SiNb2N3 (P-3m1) by SevenNet-l3i5 (machine-learned potential) -> unit cell volume (12 atoms) 117.1 Å³
NiTeO4 (I41/a) by r²SCAN -> unit cell volume (Z = 8) 527.0 Å³, volume per atom 10.98 Å³
AgAuAl (Fmm2) by GGA-PBEsol -> unit cell volume 192.9 Å³, number of formula units Z 4
Al2B4As3Sb3 (P3m1) by r²SCAN -> unit cell volume (Z = 1) 227.7 Å³, volume per atom 18.98 Å³
Cd3F2Br2Cl2 (Fmmm) by r²SCAN -> unit cell volume (36 atoms) 1028 Å³
RbRa4B3N6 (Im-3m) by r²SCAN -> unit cell volume (28 atoms) 572.3 Å³
CuBiO2 (P21/m) by MACE-MPA-0+D3(BJ) (machine-learned potential) -> unit cell volume (8 atoms) 128.3 Å³
HfNbN2 (C2) by PET-MAD-S 1.6 (machine-learned potential) -> unit cell volume 360.7 Å³, number of atoms in the cell 32
Pb3SnS3Se (R3m) by PET-OMAD-S (machine-learned potential) -> unit cell volume (hexagonal axes, 24 atoms) 620.0 Å³
Sc5FeSb3 (P63/mcm) by MACE-MPA-0 (machine-learned potential) -> unit cell volume (18 atoms) 386.5 Å³, volume per atom 21.47 Å³
Zr4Zn2O (P-1) by HSE06 -> unit cell volume (7 atoms) 123.2 Å³, volume per atom 17.60 Å³
CaY2Bi2Te3 (P4/nmm) by r²SCAN+rVV10 -> unit cell volume 480.8 Å³, number of formula units Z 2
La2ScAlO6 (C2/m) by r²SCAN+rVV10 -> unit cell volume (20 atoms) 239.2 Å³
SnO2 (C2/c) by PBE+D3(BJ) -> unit cell volume (Z = 16) 743.1 Å³
Ba4ZnSn (C2/c) by r²SCAN -> unit cell volume (24 atoms) 1123 Å³, volume per atom 46.81 Å³
B2 TaRu (Pm-3m) by LDA -> unit cell volume 30.28 Å³, number of formula units Z 1
NaMnAs (P4/nmm) by PET-OMat-S (machine-learned potential) -> unit cell volume 111.7 Å³, number of formula units Z 2, volume per atom 18.62 Å³
MgRh6P4 (P-6m2) by r²SCAN -> unit cell volume (11 atoms) 151.0 Å³
CaSnSe2 (R-3m) by HSE06 -> unit cell volume (hexagonal axes) 325.9 Å³, number of formula units Z 3
KBiHf2O6 (Fm-3m) by GGA-PBE -> unit cell volume (40 atoms) 570.1 Å³, volume per atom 14.25 Å³
Y2Sc6O (Fm-3m) by r²SCAN -> unit cell volume (36 atoms) 852.8 Å³
pyrite-type platinum diantimonide by HSE06 -> unit cell volume (12 atoms) 270.2 Å³
TaPt5Si (P4/mmm) by r²SCAN -> unit cell volume (7 atoms) 108.6 Å³
Sr7Ag8Be(AsO4)8 (P1) by HSE06 -> unit cell volume 846.7 Å³, number of formula units Z 1, volume per atom 15.12 Å³
Pb6HfO8 (Fm-3m) by GGA-PBEsol -> unit cell volume (Z = 4) 1063 Å³
Ba3LaAu4 (P4/mmm) by r²SCAN -> unit cell volume (8 atoms) 243.4 Å³, volume per atom 30.43 Å³
In4GeS4 (Pa-3) by r²SCAN -> unit cell volume 1863 Å³, number of formula units Z 8, volume per atom 25.87 Å³
AuAg4CuSn4 (Pm) by SevenNet-l3i5 (machine-learned potential) -> unit cell volume 220.1 Å³, number of atoms in the cell 10
Ca2Y5As5 (I4/mmm) by r²SCAN -> unit cell volume (24 atoms) 678.5 Å³
La4Gd2O9 (C2/m) by HSE06 -> unit cell volume (Z = 2) 482.1 Å³
B2 TiRu by r²SCAN -> unit cell volume (Z = 1) 29.00 Å³, volume per atom 14.50 Å³
wurtzite AlSb (P63mc) by GGA-PBEsol -> unit cell volume 117.3 Å³, number of atoms in the cell 4